At the HSE level, OsRb3Cs2O6 (space group C2/m, monoclinic) shows a sizes of the largest moments within atomic spheres (Os) of 0.43 μB. At the HSE level, Pt2CeBaAs2 (space group P-3m1, trigonal) shows a sizes of the largest moments within atomic spheres (Ce) of 0.99 μB. At the HSE level, CrMn2Na2O6 (space group C2, monoclinic) shows a sizes of the largest moments within atomic spheres (Mn) of 3.33 μB and a sizes of the largest moments within atomic spheres (Cr) of 2.44 μB. At the HSE level, VMg14CuO16 (space group Pmmm, orthorhombic) shows a sizes of the largest moments within atomic spheres (V) of 1.95 μB and a sizes of the largest moments within atomic spheres (Cu) of 0.43 μB. According to HSE, Tl3Mn2Br2Cl5 (space group I4/mmm) has a sizes of the largest moments within atomic spheres (Mn) of 4.43 μB. At the HSE level, AgPdS2O8 (space group C2/m, monoclinic) shows a sizes of the largest moments within atomic spheres (Pd) of 0.67 μB. According to HSE, K3Li2CdF9 (space group P-3m1) has a sizes of the largest moments within atomic spheres (Cd) of 0.32 μB and a sizes of the largest moments within atomic spheres (F) of 0.23 μB. At the HSE level, CrLi5I8 (space group Cmmm, orthorhombic) shows a sizes of the largest moments within atomic spheres (Cr) of 3.21 μB. According to HSE, TiIn2NiO6 (space group R3, rhombohedral) has a sizes of the largest moments within atomic spheres (Ni) of 1.71 μB. According to HSE, Rb4MnSbCl12 (space group P4/mmm) has a sizes of the largest moments within atomic spheres (Mn) of 3.73 μB. At the HSE level, CrCl3·6H2O (space group C2/c, monoclinic) shows a sizes of the largest moments within atomic spheres (Cr) of 2.49 μB. At the HSE level, V2PaErO8 (space group I-4, tetragonal) (remark: 4f moments left out) shows a sizes of the largest moments within atomic spheres (V) of 0.74 μB. At the HSE level, Li3MoCl6 (space group P-31c) shows a sizes of the largest moments within atomic spheres (Mo) of 2.11 μB. According to HSE, IrZnTeO6 (space group P-31c, trigonal) has a sizes of the largest moments within atomic spheres (Ir) of 0.48 μB and a sizes of the largest moments within atomic spheres (O) of 0.11 μB. At the HSE level, AlFe2O4 (space group I-4m2, tetragonal) shows a sizes of the largest moments within atomic spheres (Fe) of 3.80 μB and a sizes of the largest moments within atomic spheres (O) of 0.18 μB. At the HSE level, MnSrTlBr5 (space group C2/c, monoclinic) shows a sizes of the largest moments within atomic spheres (Mn) of 4.44 μB. According to HSE, VNb3Mn2O12 (space group Pc, monoclinic) has a sizes of the largest moments within atomic spheres (Mn) of 4.21 μB and a sizes of the largest moments within atomic spheres (V) of 0.16 μB. According to HSE, NaTlUF6 (space group P-31c) has a sizes of the largest moments within atomic spheres (U) of 1.66 μB. At the HSE level, FeNaO2 (space group P4_12_12, tetragonal) shows a sizes of the largest moments within atomic spheres (Fe) of 3.75 μB. Measurements on FeNaO2 (β, Pna21) find an ordered moment of 4.2 μB (for Fe, 290 K). According to HSE, CuTl2Br4 (space group P4/mmm, tetragonal) has a sizes of the largest moments within atomic spheres (Cu) of 0.53 μB. According to HSE, LiTl2MoCl6 (space group R-3m) has a sizes of the largest moments within atomic spheres (Mo) of 2.07 μB. At the HSE level, V2SbO6 (space group P4_2nm, tetragonal) shows a sizes of the largest moments within atomic spheres (V) of 1.50 μB. According to HSE, SrCrReO6 (space group P312) has a sizes of the largest moments within atomic spheres (Cr) of 2.42 μB. According to HSE, Fe4PaP12 (space group Im-3, cubic) has a sizes of the largest moments within atomic spheres (Pa) of 0.88 μB. According to HSE, Fe2ZnCuBa2F14 (space group C2/c, monoclinic) has a sizes of the largest moments within atomic spheres (Fe) of 4.10 μB, a sizes of the largest moments within atomic spheres (Cu) of 0.82 μB and a sizes of the largest moments within atomic spheres (F) of 0.10 μB. According to HSE, Ni2Ra2FrF9 (space group R3m, rhombohedral) has a sizes of the largest moments within atomic spheres (Ni) of 1.75 μB. At the HSE level, SnPa2CoO8 (space group Cmmm, orthorhombic) shows a sizes of the largest moments within atomic spheres (Co) of 2.62 μB. At the HSE level, ZnBaF6 (space group R-3m, rhombohedral) shows a sizes of the largest moments within atomic spheres (Zn) of 0.43 μB and a sizes of the largest moments within atomic spheres (F) of 0.25 μB. According to HSE, MnCa3Sr4O8 (space group R-3m, rhombohedral) has a sizes of the largest moments within atomic spheres (Mn) of 4.44 μB. At the HSE level, CrRbFr2F6 (space group Fm-3m, cubic) shows a sizes of the largest moments within atomic spheres (Cr) of 2.44 μB. At the HSE level, RbIrTeO6 (space group P312) shows a sizes of the largest moments within atomic spheres (Ir) of 0.89 μB and a sizes of the largest moments within atomic spheres (O) of 0.11 μB. According to HSE, RuFeSr4O8 (space group Cmmm, orthorhombic) has a sizes of the largest moments within atomic spheres (Fe) of 3.97 μB, a sizes of the largest moments within atomic spheres (Ru) of 1.60 μB and a sizes of the largest moments within atomic spheres (O) of 0.18 μB.